Calculated properties

compound & space group & method & result \\
\hline
Ge1 Ti1 & F$\bar{4}$3m & PBEsol+SOC & volume of the conventional unit cell 192.1 Å³; number of atoms in the cell 8 \\
La2ZnTiO6 & P21/c & r2SCAN meta-GGA & volume of the conventional unit cell 247.3 Å³; number of atoms in the cell 20 \\
F10 Hf1 Sr3 & Pmmm & AM05 & volume of the conventional unit cell 184.4 Å³; number of formula units Z 1; volume per atom 13.17 Å³ \\
Ca1 O6 Se1 Si1 & P312 & HSE06 hybrid DFT & volume of the conventional unit cell 98.82 Å³; number of formula units Z 1 \\
Al1 Tc2 Ti3 & P4/mmm & r2SCAN meta-GGA & volume of the conventional unit cell 91.56 Å³; number of atoms in the cell 6 \\
Mn3Ni2PtSb3 & P3m1 & r2SCAN meta-GGA & volume of the conventional unit cell (Z = 1) 162.3 Å³ \\
B3 AlSb & - & DFT (PBE) & volume of the conventional unit cell 242.0 Å³; number of formula units Z 4; volume per atom 30.25 Å³ \\
Cd5 S3 Te2 & R3m & Stillinger-Weber (force field) & volume of the conventional unit cell (hexagonal axes) 845.5 Å³; number of formula units Z 3; volume per atom 28.18 Å³ \\
Al1 B1 N2 & P3m1 & DFT (PBEsol) & volume of the conventional unit cell (4 atoms) 32.85 Å³ \\
Cu1 Hf2 Ru1 & P4/mmm & PET-OMat-S (machine-learned potential) & volume of the conventional unit cell (4 atoms) 68.06 Å³ \\
Se4 Y3 & C2/m & r²SCAN+rVV10 & volume of the conventional unit cell 376.3 Å³; number of atoms in the cell 14 \\
Cd3 Hg3 S1 Se2 Te3 & Cm & DFT (PBE) & volume of the conventional unit cell 792.6 Å³; number of formula units Z 2 \\